First-principles data

Q: What does r²SCAN+rVV10 give for MnVI6 [Fdd2, no. 43]?
A: The conventional cell volume (64 atoms) is 2220 Å³.

Task: estimate the r²SCAN+U+rVV10 result for SrTe2 [Pa-3, no. 205].
Answer: cell volume V 484.2 Å³ and number of formula units Z 4

Q: What does DFT (PBEsol) give for ordered Ga0.2Al0.8As [Imm2, no. 44]?
A: The cell volume V is 456.2 Å³ and the number of atoms in the cell is 20.

Q: What does DFT (r2SCAN) give for Ta2TiMo3 [P4/mmm, no. 123]?
A: The cell volume is 98.11 Å³ and the number of atoms in the cell is 6.

Task: estimate the DFT (r2SCAN) result for CaCu2Zn5 [Immm, no. 71].
Answer: unit-cell volume (Z = 2) 261.6 Å³

Q: What does GFN1-xTB (tight binding) give for wurtzite aluminum phosphide [P6_3mc, no. 186]?
A: The unit cell volume (Z = 2) is 86.02 Å³.

Q: What does DFT (r2SCAN) give for hexagonal chromium disilicide?
A: The unit cell volume is 104.3 Å³ and the number of formula units Z is 3.

Task: estimate the MS0 result for La3AlO [Pm-3m, no. 221].
Answer: unit cell volume (Z = 1) 126.2 Å³ and volume per atom 25.23 Å³